Calculated properties

Zr₅C₃N₂ (C2/m), Nb-on-Zr substitution (site 3 of 3), 1/15 substitution by mBEEF -> electronic density of states near the Fermi level (within about 0.4 eV) 0.242 states/eV per atom
Nb2MoNi (P4/mmm), Ta substituting for Nb, 1 in 16 by HSE12s -> electronic density of states near the Fermi level (within about 0.4 eV) 0.614 states/eV per atom
Ni-Ag-In compound Ni₂AgIn (P3̄m1), Ge-on-In substitution (6-fold site), 1/9 substitution by HSEsol -> electronic density of states near the Fermi level (within about 0.4 eV) 0.413 states/eV per atom
Mn-Ni-Cd compound MnNiCd₆ (I4/mmm), at a pressure of 12 GPa by OFR2 -> electronic density of states near the Fermi level (within about 0.4 eV) 0.402 states/eV per atom, largest local magnetic moment (spin contribution) 3.286 μB
Y₈SiBi₃Te₄ (R3̄m), neutral Te monovacancy (site 1 of 2), calculated in a cell of 32 atoms by DFT (LDA) -> electronic density of states near the Fermi level (within about 0.4 eV) 0.464 states/eV per atom
hafnium telluride (Hf₃Te₂) (I4/mmm), Ti-on-Hf substitution (10-fold site), doped with 3.7% titanium by rVV10 -> electronic density of states near the Fermi level (within about 0.4 eV) 0.649 states/eV per atom
Ti-W-Ir compound Ti₆WIr₅ (Cmmm) by DFT-PBEsol -> electronic density of states near the Fermi level (within about 0.4 eV) 0.857 states/eV per atom, G_VRH 79.92 GPa, VRH Young's modulus 216.0 GPa, Poisson's ratio ν_H in the Hill approximation 0.351, polycrystalline longitudinal elastic wave velocity v_l 5.079 km s⁻¹, S-wave velocity of the polycrystalline material 2.433 km s⁻¹
Ti-Ru-Zn-Cd compound Ti₃RuZnCd (I4/mmm) by r2SCAN-L -> electronic density of states near the Fermi level (within about 0.4 eV) 0.769 states/eV per atom
Y-Au-Mg compound Y₂AuMg (Fm3̄m) by DFT-r2SCAN -> electronic density of states near the Fermi level (within about 0.4 eV) 0.723 states/eV per atom
yttrium palladium antimonide (YPd₆Sb₄) (P6̄m2), neutral Xe interstitial defect, calculated in a cell of 33 atoms by DFT-r2SCAN -> electronic density of states near the Fermi level (within about 0.4 eV) 0.382 states/eV per atom
Mo-Cr compound Mo₃Cr (Pm3̄n), neutral Cr monovacancy, calculated in a cell of 32 atoms by r2SCAN-L -> electronic density of states near the Fermi level (within about 0.4 eV) 0.837 states/eV per atom
TiNb2Ni3 (P4/mmm) by DFT-r2SCAN -> electronic density of states near the Fermi level (within about 0.4 eV) 1.023 states/eV per atom, highest phonon frequency at q = 0 for the cell used in the calculation 319.1 cm⁻¹
Hf₃TaSiGe (Aem2) by vdW-DF3-opt2 -> electronic density of states near the Fermi level (within about 0.4 eV) 0.422 states/eV per atom
Sc-Hf-Pd-Ga compound ScHfPd₄Ga₂ (P6̄m2), W-on-Hf substitution, 1/4 substitution by DFT-HSE06 -> electronic density of states near the Fermi level (within about 0.4 eV) 0.438 states/eV per atom
titanium nickel silicide (TiNi₅Si) (P4/mmm) by r2SCAN+rVV10 -> electronic density of states near the Fermi level (within about 0.4 eV) 0.337 states/eV per atom
TiAuAl2 (P4/mmm), Zr substituting for Ti, 25% Zr by DFT-PBEsol -> electronic density of states near the Fermi level (within about 0.4 eV) 0.461 states/eV per atom
Ni-Sn compound Ni₃Sn₂ (C2/m), As-on-Sn substitution (6-fold site), 1/12 substitution by r2SCAN-L -> electronic density of states near the Fermi level (within about 0.4 eV) 0.570 states/eV per atom
Ga3N2As (Imm2) by DFT-PBEsol -> electronic density of states near the Fermi level (within about 0.4 eV) 0.057 states/eV per atom, highest phonon frequency at q = 0 for the cell used in the calculation 584.8 cm⁻¹
Ta2W5MoN8 (P1), neutral N vacancy (site 3 of 8), 32-atom cell by DFT-HSE06 -> electronic density of states near the Fermi level (within about 0.4 eV) 0.316 states/eV per atom
Ti6HfAl (P-3m1), 2 + 2 superlattice by AM05 -> electronic density of states near the Fermi level (within about 0.4 eV) 1.183 states/eV per atom
rubidium hexachlorotechnetate (Rb₂TcCl₆) (Fm3̄m), Br-on-Cl substitution, 1/24 substitution by DFT-PBEsol -> electronic density of states near the Fermi level (within about 0.4 eV) 0.842 states/eV per atom
Ni-Pd-Al compound NiPd₇Al₈ (Cm) by AM05 -> electronic density of states near the Fermi level (within about 0.4 eV) 0.426 states/eV per atom
Ti7VC4 (R3m) by DFT-HSE06 -> electronic density of states near the Fermi level (within about 0.4 eV) 0.398 states/eV per atom, G_VRH 74.96 GPa, VRH Young's modulus 194.5 GPa, elastic stiffness constant C11 312.0 GPa, elastic stiffness constant C12 104.8 GPa, elastic stiffness constant C13 70.78 GPa
copper iron germanide (CuFe₂Ge₂) (Pmma), neutral Fe on the Ge site (6-fold site), calculated in a cell of 30 atoms by DFT-PBEsol (remark: doubtful) -> electronic density of states near the Fermi level (within about 0.4 eV) 0.785 states/eV per atom, spin polarisation near the Fermi level -10.32 %, total magnetization of the cell 5.631 μB, largest local magnetic moment (spin contribution) 2.716 μB